According to r²SCAN+U, YTiO3 [P-1] has a net moment per formula unit of 0.00 μB. At the r²SCAN+U+rVV10 level, RbTl₂TiI₆ [P1, No. 1] shows a net moment per formula unit of 1.0 μB. According to DFT-PBE, ScIr3B [Pm-3m] has a net moment per formula unit of 0.00 μB. At the r²SCAN+U level, Mg₇PdMo₁₆O₃₂ [I4̄2m, No. 121] shows a net moment per formula unit of 0.00 μB. According to DFT-r2SCAN, Y₄RuIn₃ [P4/mmm, No. 123] (remark: the magnetic order is undecided) has a net moment per formula unit of 0.39 μB. According to r²SCAN+U, CuVF4 [Immm] (remark: the magnetic order is undecided) has a net moment per formula unit of 3.07 μB. At the DFT-r2SCAN level, BaSc2Hf2N5 [R-3m] shows a net moment per formula unit of 0.00 μB. At the DFT-r2SCAN level, AgIrO₃ [Pn3̄, No. 201] shows a net moment per formula unit of 0.23 μB. According to DFT (LDA), Mn₂Ge [P6₃/mmc, No. 194] (remark: other calculations of this phase find no net moment) has a net moment per formula unit of 5.09 μB. According to DFT-r2SCAN, CaZrMn₄Si₄ [P4/mmm, No. 123] has a net moment per formula unit of 0.00 μB. According to PBEsol+SOC, CrNi [Pm3̄m, No. 221] has a net moment per formula unit of 0.00 μB. According to DFT-r2SCAN, Th₂SiAs₃ [P4̄m2, No. 115] has a net moment per formula unit of 0.00 μB.